DFT results

Al3 Co1 Sc4 [P4/mmm, no. 123] was studied in DFT-r2SCAN, where its C_abs/V of a small sphere in water (400–700 nm) equals 13 μm²/μm³ and its C_abs/V of a small sphere in water (700–1350 nm) equals 4.0 μm²/μm³.